Simulation summary

| crystal | space group | theory | result |
|---|---|---|---|
| YAm6O12 | R-3 | r²SCAN | magnetic moment on the americium atom 5.04 μB |
| CoNi12Ge3 | P4/mmm, tetragonal | r²SCAN | magnetic moment on the cobalt atom 2.14 μB |
| Ba2YMnO6 | Fm-3m, cubic | r2SCAN+U | magnetic moment on the manganese atom 2.55 μB; magnetic moment on the oxygen atom 0.17 μB |
| NaCu2TeCl8 | P-1, triclinic | r2SCAN+rVV10 | magnetic moment on the copper atom 0.35 μB |
| RbAmPS4 | P21/m, monoclinic | r2SCAN+rVV10 | magnetic moment on the americium atom 6.48 μB |
| CuMnRhSe4 | Imma | r²SCAN | magnetic moment on the copper atom -0.12 μB; magnetic moment on the manganese atom 3.49 μB; magnetic moment on the rhodium atom -0.04 μB |
| Fe2Am2O3Se2 | I4/mmm, tetragonal | r²SCAN | magnetic moment on the iron atom -3.32 μB; magnetic moment on the americium atom 5.46 μB; magnetic moment on the selenium atom -0.20 μB |
| K2NaNpF6 | P21/c, monoclinic | r²SCAN | magnetic moment on the neptunium atom 3.42 μB |
| RhPdPt14 | Amm2, orthorhombic | r²SCAN | magnetic moment on the rhodium atom 1.18 μB; magnetic moment on the palladium atom 0.43 μB |
| Rb3La3PuS8 | R-3m | r2SCAN+rVV10 | magnetic moment on the plutonium atom 4.00 μB |
| Sr2MgPtO6 | R-3, rhombohedral | r²SCAN | magnetic moment on the platinum atom 0.59 μB; magnetic moment on the oxygen atom 0.18 μB |
| Ba12CaAu6 | Im-3, cubic | r²SCAN | magnetic moment on the calcium atom -0.07 μB |
| Ba2Mg2Ag | C2/c, monoclinic | r²SCAN | magnetic moment on the barium atom 0.07 μB |
| Bi2NiMnO6 | R3 | r2SCAN+U | magnetic moment on the nickel atom 1.65 μB; magnetic moment on the manganese atom 2.75 μB |
| RbTl2PuI6 | R3, rhombohedral | r2SCAN+rVV10 | magnetic moment on the plutonium atom 4.93 μB |
| CaCuMg6O8 | P4/mmm, tetragonal | r²SCAN | magnetic moment on the copper atom 0.64 μB |
| NaBaEuSi3O9 | P212121, orthorhombic | r²SCAN | magnetic moment on the europium atom 5.93 μB |
| CaLa2Sc2In5 | P4/mbm, tetragonal | r²SCAN | magnetic moment on the lanthanum atom 0.13 μB; magnetic moment on the scandium atom 0.20 μB |
| GdRh3Si2 | P6/mmm, hexagonal | r²SCAN | magnetic moment on the gadolinium atom 7.08 μB; magnetic moment on the rhodium atom -0.04 μB |
| Mn4Cr3Se8 | R-3m, rhombohedral | r²SCAN | magnetic moment on the chromium atom 3.22 μB |
| Ni9Ga2S2 | I-4m2 | r²SCAN | magnetic moment on the sulfur atom 0.03 μB |
| Na2PaU2S6 | C2/m, monoclinic | r2SCAN+rVV10 | magnetic moment on the protactinium atom 1.00 μB; magnetic moment on the uranium atom 2.46 μB |
| Fe3NiPd12 | P4/mmm, tetragonal | r²SCAN | magnetic moment on the nickel atom 1.17 μB |
| Y2MoCrC3 | Cm, monoclinic | r²SCAN | magnetic moment on the chromium atom 0.87 μB |
| Sr3CaFe4O12 | P4/mmm, tetragonal | r2SCAN+U | magnetic moment on the iron atom 3.47 μB |
| VFeGaC | P-3m1, trigonal | r²SCAN | magnetic moment on the gallium atom 0.00 μB |
| AgCu2Cl6 | P-1, triclinic | r2SCAN+rVV10 | magnetic moment on the silver atom 0.35 μB; magnetic moment on the copper atom 0.60 μB |
| Eu6SbO12 | R-3, rhombohedral | r²SCAN | magnetic moment on the europium atom 5.89 μB |
| Co2Mn3Cr(PO4)6 | P1, triclinic | r2SCAN+U | magnetic moment on the chromium atom -2.38 μB |
| Cu2MnBr4 | I-42m, tetragonal | r2SCAN+U+rVV10 | magnetic moment on the manganese atom 4.42 μB |
| Fr2CuF6 | I4/mmm, tetragonal | r²SCAN | magnetic moment on the copper atom 0.52 μB |
| VNi15Al4 | P4/mmm, tetragonal | r²SCAN | magnetic moment on the vanadium atom -0.13 μB |